DFT results

Q: What does DFT (r2SCAN) give for Ru5GaAl4 (P4/mmm)?
A: The unscreened Drude plasma energy is 7.48 eV, the negative of the ratio of the real to the imaginary part of the permittivity at 633 nm is 1.3, the percentage of solar radiation absorbed by an opaque slab is 31 %, the visible transmittance T_vis at a film thickness of 10 nm is 64 % and the average interband dielectric loss factor ε″ over the 800–2500 nm band is 4.3.